DFT results

Compound & Symmetry & Case & Functional & Remark & Result \\
\hline
BaRhAl4Si2 & P4/mmm & - & r2SCAN & - & stiffness matrix element C11 163 GPa; stiffness matrix element C12 55.8 GPa; stiffness matrix element C13 57.6 GPa; stiffness matrix element C33 153 GPa; stiffness matrix element C44 59.4 GPa; stiffness matrix element C66 59.9 GPa \\
Y3ScO6 & R-3, no. 148 & - & r2SCAN & - & ∂Pa/∂T at constant strain at 300 K 3.1 MPa/K; b-axis thermal pressure coefficient at 300 K 3.1 MPa/K; thermal pressure coefficient along the c axis at 300 K 2.7 MPa/K \\
Hf3Pd5In & P4/nmm, no. 129 & - & r2SCAN & - & compression modulus 151 GPa \\
MgCd2Cl6 & C2/m & sheet, 3 layers & rVV10 & - & average electron effective mass 0.41 m0 \\
NbNi2Si2 & I4/mmm, no. 139 & - & SevenNet-l3i5 (machine-learned potential) & without LO-TO splitting & maximum zone-center phonon frequency (no LO-TO splitting) 590 cm⁻¹ \\
TiAl3-type Pd3In & - & -1% equibiaxial strain in (110) & HSE06 & - & computed bandgap energy 0.00 eV \\
YAG (Y3Al5O12) & Ia-3d & Ta on Al's site, site 16a at 0 0 0 & r²SCAN with HSE06 band edges & - & E_ZPL (hole capture, initial charge +1) 4.71 eV; E_rel (h⁺ capture at q = +1) 1.16 eV; mean energy of the phonons coupled to hole capture by a centre of charge +1 84 meV; lower bound on the HR factor for hole capture at charge +1 13.8; Eem (radiative h⁺ capture, initial charge +1) 3.56 eV \\
MgTi2B6 & P6/mmm & - & PET-MAD-S 1.6 (machine-learned potential) & - & elastic stiffness c44 183.0 GPa; VRH Poisson's ratio 0.082; longitudinal sound speed in the polycrystalline material 10.42 km s⁻¹; aggregate shear-wave velocity VS 7.034 km s⁻¹; Debye temperature (elastic) 1112 K \\